Formula & Symmetry & System & Method & Remark & Result & measured \\
\hline
hcp zinc & P6$_{3}$/mmc & at 8 gigapascals & r2SCAN & - & lowest zone-centre optic mode frequency (negative when imaginary) 87.29 cm⁻¹ & - \\
SiC & Cmmm & - & PBE+D3(BJ) & - & computed band gap E$_{g}$ 0.00 eV & SiC (4H, P63mc): band gap 3.3 eV (indirect) \\
fluorite-type cobalt disilicide & Fm$\bar{3}$m & - & GFN1-xTB (tight binding) & - & lowest zone-centre optic mode frequency (negative when imaginary) 309.0 cm⁻¹ & - \\
zirconium platinum silicide (ZrPtSi) & Pnma & - & PBE & - & crystallographic density D$_{x}$ 10.52 g/cm³; decomposition energy ΔE$_{d}$ (compound minus competing phases) -223 meV per atom; cohesive energy per atom 6.60 eV atom⁻¹; Fermi-level density of states 0.11 per eV per atom & - \\
TiNbMo$_{2}$ intermetallic & C2/m & - & r2SCAN+SOC & - & N(E) within ~0.4 eV of E$_{F}$ 0.996 states/eV per atom & - \\
F$_{5}$IPb$_{2}$Sn & P4mm & - & optB86b-vdW & - & E$_{exf}$ 24.8 meV/Å² & - \\
LiNbO2 & P63/mmc & - & PET-OMAD-S (machine-learned potential) & - & bulk elastic modulus 154 GPa & - \\
rhombohedral perovskite mercury titanate (01$\bar{1}$5) & R$\bar{3}$c & - & r2SCAN+rVV10 & - & E$_{vac}$ − E$_{VBM}$ (semilocal DFT) 6.26 eV; depth of the conduction band minimum below the vacuum level in semilocal DFT 4.43 eV & - \\
hexagonal close-packed titanium & - & under biaxial strain of -3.6% in the (0001) plane, other dimensions fixed & spline MEAM (force field) & - & lowest zone-centre optic mode frequency (negative when imaginary) 123.4 cm⁻¹ & - \\
iridium beryllium boride (IrBeB) & Pmn2$_{1}$ & - & r2SCAN & - & crystallographic density D$_{x}$ 11.76 g/cm³; decomposition energy ΔE$_{d}$ (compound minus competing phases) 119 meV per atom; cohesive energy per atom 6.05 eV atom⁻¹; Fermi-level density of states 0.06 per eV per atom & - \\
AlAsHg$_{3}$Te$_{3}$ & R3m & - & r2SCAN+rVV10 & - & rigidity modulus 14 GPa; Young's modulus 39 GPa & - \\
face-centered cubic gold & - & biaxially strained by +1% in the (001) plane & r2SCAN & - & basal-plane resistivity scaling figure of merit (ρ$_{0λ}$) 8.537 10⁻¹⁶ Ω m²; out-of-plane (c-axis) ρλ product 8.647 10⁻¹⁶ Ω m²; average in-plane stress (σ$_{xx}$ + σ$_{yy}$)/2 (tensile > 0) 0.033 GPa & - \\
Ga$_{2}$O$_{12}$Te$_{2}$Zn$_{3}$ & P1 & - & r2SCAN & - & E$_{form}$ -1.51 eV atom⁻¹ & - \\
barium lanthanum silver bromide (BaLaAgBr$_{6}$) & P$\bar{6}$ & - & r2SCAN, of the electrons alone, at long wavelengths & - & optical anisotropy Δn 0.028; refractive index n 2.030 & - \\
InGaAlN3 & P3m1 & -0.8% biaxial strain in the (0001) plane & PBEsol & - & bulk elastic modulus 177 GPa & - \\
Ba2CaLaSb3 & P3c1 & temperature: 300 & r2SCAN+rVV10 & - & lattice thermal conductivity along the most conductive direction at 300 K (BTE, r2SCAN) 0.94 W/(m·K); κ$_{L}$ (avg., isotopically pure, 300 K, r2SCAN-BTE) 0.68 W/(m·K); four-phonon scattering fraction for heat-carrying modes at 300 K from the Boltzmann transport equation with r2SCAN 8 %; phonon MFP at 50% of cumulative κ$_{L}$ at 300 K from the Boltzmann transport equation with r2SCAN 20.9 nm; BTE-calculated LTC along the a axis at 300 K using r2SCAN 0.55 W/(m·K); lattice thermal conductivity along the b axis at 300 K (BTE, r2SCAN) 0.55 W/(m·K) & - \\
Rh$_{2}$IrZnAl$_{2}$ intermetallic & Amm2 & - & r2SCAN & - & computed band gap E$_{g}$ 0.00 eV & - \\
orthorhombic antiperovskite Ba$_{3}$OSi & - & - & PBE & - & crystallographic density D$_{x}$ 4.85 g/cm³; cohesive energy per atom 3.89 eV atom⁻¹ & - \\
zinc-blende aluminum phosphide & F$\bar{4}$3m & uniaxial strain ∥ [111]: +2% & LAK & - & computed minimum direct band gap 4.130 eV & unstrained AlP (F-43m): smallest direct gap 3.6 eV (298 K) \\
cristobalite-type BPO4 & I-4 & - & PBEsol & - & lowest zone-centre optic mode frequency (negative when imaginary) 222.9 cm⁻¹; Tr(κ$_{L}$)/3 at 300 K 48.06 W/(m·K); κ$_{L}$ perpendicular to c at 300 K 50.69 W/(m·K); isotopically pure lattice thermal conductivity κ$_{pure}$ at 300 K, averaged over x, y and z 48.27 W/(m·K) & - \\
AlGa$_{2}$N$_{4}$Sb & P$\bar{4}$m2 & - & r2SCAN & - & computed band gap E$_{g}$ 0.00 eV & - \\
SnSe with 10^18.92 sodium dopant atoms per cubic centimetre, synthesized at 350 °C with the anion share set to 1 & - & - & VASP (PBEsol with hybrid band edges) & in holes, at the solubility limit & log10 of the maximum achievable doping in cm⁻³ 19.62 & - \\
ordered Ba$_{0.5}$Ca$_{0.5}$CO$_{3}$ & P2$_{1}$/m & - & evGW0 from PBE & - & smallest direct gap from eigenvalue self-consistent GW0 8.71 eV & - \\
cobalt nickel beryllium silicide (Co$_{2}$NiBe$_{2}$Si) & Cmcm & element: Ni & a learned potential, harmonic, on a structure that the potential relaxed and DFT didn't & - & lowest Γ-point optical phonon frequency from a machine-learned potential (negative if imaginary) 177 cm⁻¹; highest zone-centre mode wavenumber from an ML force field neglecting LO/TO splitting 494 cm⁻¹; MLIP-predicted frequency of the softest cell-doubling mode (negative for an unstable mode) 104 cm⁻¹; MLIP minimum phonon frequency ω$_{min}$ (negative if imaginary, otherwise 0) 0 cm⁻¹; highest phonon frequency from a machine-learned interatomic potential 514 cm⁻¹; MLIP-predicted mean phonon wavenumber 327 cm⁻¹ & - \\